Calculated properties

With r2SCAN+rVV10, we obtain for ordered Mg0.5Cd0.5Se (Pmc2_1) a hole effective mass along a of 1.0 mₑ, an effective hole mass along the crystallographic c axis of 1.8 mₑ and a b-axis hole effective mass of 1.9 mₑ.

With rev-vdW-DF2, we obtain for CaMg2 (P63/mmc) an a of 6.217 Å and a unit-cell parameter c of 9.957 Å. In experiments on it, a = 6.23, c = 10.12 Å (hexagonal, phase in as-cast multiphase Mg-Ca-Mn-Zr-Y alloy, XRD).